{"formula": "AlTi2O5", "sg": "Cmcm", "xc": "G0W0 from HSE06", "smallest same-spin direct gap from G0W0 on top of HSE06 [eV]": 1.01, "spin splitting of the conduction band edge (HSE06+G0W0) [eV]": 0.28, "energy separation between spin-up and spin-down valence band maxima from one-shot GW on HSE06 [eV]": 4.19}